PbMo6Se8 (lead molybdenum selenide) in R-3, no. 148 | r2SCAN | bare conduction-electron plasma energy Ep: 1.24 eV | lowest unscreened intraband plasma energy over electric-field directions: 1.11 eV | energy of the lowest-lying plasmon: 19.24 eV | solar absorptance of an opaque sample: 60 % | visible transmittance T_vis at a film thickness of 10 nm: 31 % | width of the energy range where the principal components of Re ε differ in sign: 0.00 eV
Rb5GdCr4O16 in P2/m | r2SCAN | formation energy: -2.26 eV atom⁻¹
BiTaSe4 (bismuth tantalum selenide) in I41/a, no. 88 | r2SCAN+D3(BJ)-ATM | lowest Γ-point phonon frequency excluding acoustic modes (imaginary reported as negative): -25.72 cm^-1
ZrTa in P4/nmm | r2SCAN | Zr 4d partial density of states at the Fermi level per eV per Zr atom: 1.24 | Ta 5d partial density of states at the Fermi level per eV per Ta atom: 0.87
BaPdSn3 in I4mm, (001) surface, ending in Ba over Sn and, on the other side, ending in Pd over 2 Sn | r2SCAN | surface energy averaged over both terminations: 0.75 J/m^2 | mean direction-averaged surface stress (tensile positive): -0.2 N/m
ordered Ag2Si0.75Ge0.25S3 in P1, no. 1 | PBEsol | conduction-band effective mass: 0.22 mₑ
crystalline TiWC2 on amorphous HfO2 with 7 O/nm² between them | r2SCAN (remark: a learned potential made the glass; this method failed its lab check) | gate electrode EWF: 4.185 eV
Ba2Ge (barium germanide) in Pnma, no. 62, evaluated at temperature T = 300 K | r2SCAN | lattice thermal conductivity (κl) along [100]: 0.80 W/(m·K) | lattice thermal conductivity along the b axis: 0.84 W/(m·K) | lattice thermal conductivity along the c axis: 0.83 W/(m·K)
Hf3Zn3N (hafnium zinc nitride) in Fd-3m, no. 227, aluminum substitutional on zinc (Al_Zn) (12-fold site), 1 out of 12 | PBEsol | ΔE_sub: -0.31 eV
NiCoP2O7 (cobalt nickel pyrophosphate) in C2, no. 5 | r2SCAN+U | constant-volume specific heat (Cv, 298 K): 0.620 kJ/(kg K)
La-Ir-Pd-Ga compound La2IrPd3Ga4 in P-4m2, no. 115 | r2SCAN | bare conduction-electron plasma energy Ep: 4.26 eV | lowest unscreened intraband plasma energy over electric-field directions: 2.86 eV | energy of the lowest-lying plasmon: 12.97 eV | plasmonic figure of merit −ε′/ε″ at 633 nm: 0.29 | solar absorptance of an opaque sample: 37 % | visible transmittance T_vis at a film thickness of 10 nm: 30 %
ordered Mg0.4Cd0.4Hg0.2Se in Imm2, no. 44 | vdW-DF3-opt2 | calculated direct gap Eg,dir: 0.796 eV